DFT results

ordered In₀.₅Ga₀.₅Se (P6₃mc) was studied in an independent-particle absorption spectrum (r2SCAN, shifted to HSE06's gap), where its calculated energy of the absorption threshold above the fundamental gap equals 0.15 eV, its birefringence (λ = 589 nm) equals 0.084 and its n(589 nm) equals 2.98.